PW91 gives In1 Mn1 Ni2 (Fm-3m) a total spin moment per formula unit of 4.24 μB.